When monoclinic Sr7Os4O19 (No. 12) (at 300 K) is calculated with r²SCAN, the frequency at 50% cumulative lattice thermal conductivity is 51 cm-1 and the frequency at 90% cumulative lattice thermal conductivity is 168 cm-1. We ran r²SCAN on rhombohedral Sr2Zr7O16 (No. 148) (at 300 K) and found that its frequency at 50% cumulative lattice thermal conductivity is 75 cm-1 and its frequency at 90% cumulative lattice thermal conductivity is 152 cm-1. We ran r²SCAN on monoclinic Cu2Ge3O8 (No. 12) (at 300 K) and found that its frequency at 50% cumulative lattice thermal conductivity is 75 cm-1 and its frequency at 90% cumulative lattice thermal conductivity is 193 cm-1. We ran r²SCAN+rVV10 on orthorhombic Ba2FeSbS5 (No. 62) (at 300 K) and found that its frequency at 50% cumulative lattice thermal conductivity is 32 cm-1 and its frequency at 90% cumulative lattice thermal conductivity is 64 cm-1. When triclinic HfTiO4 (No. 1) (at 300 K) is calculated with r²SCAN, the frequency at 50% cumulative lattice thermal conductivity is 52 cm-1 and the frequency at 90% cumulative lattice thermal conductivity is 200 cm-1. We ran r²SCAN on monoclinic SrTiGe2O7 (No. 5) (at 300 K) and found that its frequency at 50% cumulative lattice thermal conductivity is 74 cm-1 and its frequency at 90% cumulative lattice thermal conductivity is 287 cm-1. When tetragonal Hf2TiPt4Sb4 (No. 121) (at 600 K) is calculated with r²SCAN, the frequency at 50% cumulative lattice thermal conductivity is 42 cm-1 and the frequency at 90% cumulative lattice thermal conductivity is 90 cm-1. When trigonal BiSnSbO6 (No. 163) (at 600 K) is calculated with r²SCAN, the frequency at 50% cumulative lattice thermal conductivity is 62 cm-1 and the frequency at 90% cumulative lattice thermal conductivity is 340 cm-1. When half-Heusler ScPdBi (F-43m) (at 300 K) is calculated with r²SCAN, the frequency at 50% cumulative lattice thermal conductivity is 42 cm-1 and the frequency at 90% cumulative lattice thermal conductivity is 85 cm-1. When MgSnN2 (Pna21) (at 600 K) is calculated with r²SCAN, the frequency at 50% cumulative lattice thermal conductivity is 67 cm-1 and the frequency at 90% cumulative lattice thermal conductivity is 150 cm-1. When Ba2ZnS3 (Pnma) (at 300 K) is calculated with r²SCAN+rVV10, the frequency at 50% cumulative lattice thermal conductivity is 37 cm-1 and the frequency at 90% cumulative lattice thermal conductivity is 87 cm-1. We ran r²SCAN on monoclinic Mg2Ge3O8 (No. 12) (at 300 K) and found that its frequency at 50% cumulative lattice thermal conductivity is 77 cm-1 and its frequency at 90% cumulative lattice thermal conductivity is 195 cm-1. When orthorhombic HfGeS4 (No. 36) (at 300 K) is calculated with r²SCAN+rVV10, the frequency at 50% cumulative lattice thermal conductivity is 57 cm-1 and the frequency at 90% cumulative lattice thermal conductivity is 125 cm-1. We ran r²SCAN on rhombohedral SrMg3(CO3)4 (No. 155) (at 600 K) and found that its frequency at 50% cumulative lattice thermal conductivity is 93 cm-1 and its frequency at 90% cumulative lattice thermal conductivity is 298 cm-1. We ran r²SCAN+U on orthorhombic YCrTiO5 (No. 55) (at 300 K) and found that its frequency at 50% cumulative lattice thermal conductivity is 74 cm-1 and its frequency at 90% cumulative lattice thermal conductivity is 273 cm-1. When X2-Er2SiO5 (at 300 K) is calculated with r²SCAN, the frequency at 50% cumulative lattice thermal conductivity is 47 cm-1 and the frequency at 90% cumulative lattice thermal conductivity is 143 cm-1.